First-principles data

According to DFT (r2SCAN), NiRu$_{4}$P$_{3}$ (P6$_{3}$mc, hexagonal) has a Fermi-level DOS projected onto Ni 3d orbitals (per eV per Ni atom) of 0.21, a Fermi-level DOS projected onto Ru 4d orbitals (per eV per Ru atom) of 0.58 and a Fermi-level DOS projected onto P 3p orbitals (per eV per P atom) of 0.11.